DFT results

With r2SCAN, we obtain for La2MgAg4Ga3 (P-4m2) a cell volume per atom of 21.7 Å³/atom. With r2SCAN, we obtain for monoclinic PdPuO4 (P2_1/c) a cell volume per atom of 13.4 Å³/atom. With optB86b-vdW, we obtain for MgAl2O4 spinel a formation enthalpy of -3.18 eV per atom. Experiment gives it a formation enthalpy of -3.4053 eV/atom (298 K). Calculations on InGa2AlP3Sb (Cm) with PET-OMAD-S (machine-learned potential) yield a shear modulus (VRH average) of 33.91 GPa, an E_Hill of 87.02 GPa, a highest phonon frequency at q = 0 for the cell used in the calculation of 387.2 cm-1, an alloy formation enthalpy from the R3m parent compounds In3AlP3Sb and Ga3AlP3Sb of 11.34 meV/atom, a Poisson's ratio (Hill) of 0.283 and an empirical Vickers hardness estimate of 5.121 GPa. Calculations on conduction electrons in FeSi-type RuSi (P2_13) with HSE06 + SOC yield a Seebeck coefficient α for a doping density of 1e+18/cm³ at 900 K of 0 uV/K, a Seebeck coefficient α for a doping density of 1e+19/cm³ at 900 K of -81 uV/K, a Seebeck coefficient α for a doping density of 1e+20/cm³ at 900 K of -388 uV/K and a Seebeck coefficient α for a doping density of 1e+21/cm³ at 900 K of -259 uV/K. With r²SCAN+rVV10, we obtain for triclinic C17H15NO5 (P-1) a convex hull distance ΔE_hull of 440 meV/atom, a cohesive energy of 4.91 eV per atom and a crystal density of 1.51 g/cm³. With r2SCAN, we obtain for Ti2Rh3Pd3 (Pmmm) an unscreened plasma energy of the conduction electrons of 4.64 eV, an unscreened plasma energy (minimum over polarisation directions) of 4.04 eV, an energy of the lowest plasmon mode of 9.31 eV, a solar-weighted absorptance of an optically thick sample of 36 %, a VLT (10 nm film) of 8 % and a hyperbolic bandwidth of 0.00 eV. With r²SCAN + SOC, we obtain for mobile holes (h⁺) in orthorhombic LiB13C2 (Imma) a maximum power factor divided by relaxation time at 300 K of 9.8 ×10¹⁰ W/(m K² s), a maximum power factor divided by relaxation time at 600 K of 33 ×10¹⁰ W/(m K² s) and a maximum power factor divided by relaxation time at 900 K of 57 ×10¹⁰ W/(m K² s). With r²SCAN+D3(BJ), we obtain for monoclinic ordered In0.75Ga0.25Te0.25S0.75 (Pm) a wavenumber of the lowest-lying optical phonon at the Brillouin zone centre (negative if imaginary) of 41.75 cm-1, an orientationally averaged electronic relative permittivity ε_r,∞ of 10.02 and an isotropically averaged refractive index n(λ → ∞) of 3.165. Calculations on trigonal Zr2SbON3 (P-3m1) with r2SCAN yield a cell volume per atom of 17.6 Å³/atom. Calculations on trigonal SrPbSO6 (P312) (constrained to the CaPbSO6 lattice) with MACE-MPA-0+D3(BJ) (machine-learned potential) (remark: without LO-TO splitting) yield a highest Γ-point phonon frequency of 691 cm-1. With r2SCAN, we obtain for rhombohedral ordered Sr0.5Ca0.5F2(0001) surface (R-3m) (terminated by F over Sr, from the bulk band edges) a surface ionization energy of 8.21 eV. With r2SCAN, we obtain for orthorhombic Ti4N3 (Cmmm) a Ti 3d contribution to N(E_F) in states per eV per Ti atom of 0.82 and a N 2p contribution to N(E_F) in states per eV per N atom of 0.079. With r²SCAN+rVV10, we obtain for orthorhombic NaCuThTe3 (Cmcm) a cell volume per atom of 30.1 Å³/atom. With PBEsol, we obtain for tetragonal LaFeSi3 (I4mm) a single-crystal elastic constant C33 of 218.8 GPa, a single-crystal elastic constant C44 of 75.35 GPa, a Poisson's ratio (Hill) of 0.245, a polycrystalline longitudinal elastic wave velocity v_l of 6.318 km s⁻¹, a polycrystalline transverse sound velocity of 3.669 km s⁻¹ and a Debye temperature derived from elastic moduli of 475.6 K. Calculations on HfO2 (Pbcn) with HSE06+BSE yield a lowest direct exciton binding energy of 0.635 eV, a lowest dipole-allowed exciton energy of 5.796 eV and a n(589 nm) with excitonic effects of 2.103. In experiments on HfO2 (phase not stated), the refractive index is 2.122 (at 589 nm). Calculations on amorphous Se-Te-Ge (25 at.% Te and 13 at.% Ge, balance Se) with r²SCAN+rVV10 (remark: a learned potential made the glass; this method failed its lab check; its conductivities tend to be low) yield a 100 K thermal conductivity by the Allen-Feldman (AF) method of 0.123 W m-1 K-1, a 150 K thermal conductivity by the Allen-Feldman (AF) method of 0.127 W m-1 K-1, a 200 K thermal conductivity by the Allen-Feldman (AF) method of 0.129 W m-1 K-1, a 250 K thermal conductivity by the Allen-Feldman (AF) method of 0.130 W m-1 K-1, a 400 K thermal conductivity by the Allen-Feldman (AF) method of 0.131 W m-1 K-1 and a 500 K thermal conductivity by the Allen-Feldman (AF) method of 0.132 W m-1 K-1. Calculations on LiCe2CuO2Se2 (P-4m2) with r2SCAN yield a formation enthalpy of -2.41 eV per atom. With r2SCAN, we obtain for trigonal LaPdPt2Ga2 (P-3m1) a D(E_F) of 0.37 per eV per atom. Calculations on orthorhombic Ti3Pt3GeSi2 (Imm2) with r2SCAN yield a formation enthalpy of -1.04 eV per atom. With r²SCAN+rVV10, we obtain for SrUO4 (01-12) with a MgPd (111) overlayer a minimum distance across the interface d_min of 1.94 Å and an interface dipole barrier of -0.630 eV. Calculations on orthorhombic Ca2GeAs2 (Cmc2_1) with HSE06 yield a calculated electronic band gap of 0.53 eV. With HSE06, we obtain for the Ga(Hf)–W(Hf) complex in ordered Hf0.5Zr0.5O2 (Pc) (chemically ordered alloy) (remark: some electrons of Ga_Hf–W_Hf(-4) may be the host's own; some electrons of Ga_Hf–W_Hf(-7) may be the host's own; Ga_Hf–W_Hf(-7) may not be converged; the host may rearrange around Ga_Hf–W_Hf(-7); a level of Ga_Hf–W_Hf may be missing) an E(4-/7-) - E_VBM of 5.40 eV and an E_CBM - E(4-/7-) of 0.19 eV. Calculations on orthorhombic AgScSnS4 (Imma) with PBEsol yield a wavenumber of the lowest-lying optical phonon at the Brillouin zone centre (negative if imaginary) of 52.59 cm-1.